[r²SCAN] Mn2CoIn (Imm2, #44): Co-site Vzz = 0.79 ×10²¹ V/m², ηQ(Co) = 0.06, unsigned quadrupole coupling constant (QCC) of Co = 8.03 MHz, highest zero-field quadrupole resonance frequency of the Co nuclei = 1.72 MHz, In-site Vzz = 3.91 ×10²¹ V/m², ηQ(In) = 0.72
[r²SCAN+rVV10] Co2MnSi (111) [Fm-3m] deposited on CaF2 (111) [Fm-3m]: minimum atom–atom distance between film and substrate = 2.06 angstrom, interface dipole Δ = 1.15 eV